Q: What does r2SCAN give for YCuZnP$_2$ (space group P3m1, no. 156)?
A: The total (electronic + ionic) dielectric constant is 25.0.

Task: estimate the rVV10 result for BaMnSi (space group P4/nmm, no. 129).
Answer: minimum optical phonon frequency ω$_{min}$ at the Γ point (imaginary modes negative) 59.86 cm-1

Task: estimate the r2SCAN result for Ti$_4$Rh$_3$Cu$_4$ (space group Immm, no. 71).
Answer: titanium 3d occupation number per atom 2.9, mean energy of the filled titanium 3d states measured from the Fermi level -2.33 eV, rhodium 4d occupation number per atom 8.4, mean energy of the filled rhodium 4d states measured from the Fermi level -3.16 eV, copper 3d occupation number per atom 9.7 and mean energy of the filled copper 3d states measured from the Fermi level -3.44 eV

Task: estimate the r2SCAN result for Ba$_2$MgPt$_2$Sn$_3$ (space group Cm, no. 8).
Answer: unscreened free-electron (Drude) plasma energy 3.05 eV, minimum principal-axis bare plasma energy ħω_p,min 2.36 eV, lowest plasmon energy ħω_pl 11.38 eV, α$_s$ (opaque sample) 47 %, daylight transmittance of a 10 nm film 34 % and width of the photon-energy range with hyperbolic dispersion 0.00 eV